When orthorhombic YRhZn [#63] is calculated with PBEsol, the min. optical phonon freq. at Γ (imag. as negative) is 107.4 cm⁻¹, the total EPC strength λ is 0.316 and the 300 K electron mean free path is 7.410 nm.

We ran HSE06 on monoclinic AuAlS2 [#13] (+2.25% axial strain in the [001] direction) and found that its min. optical phonon freq. at Γ (imag. as negative) is 45.75 cm⁻¹.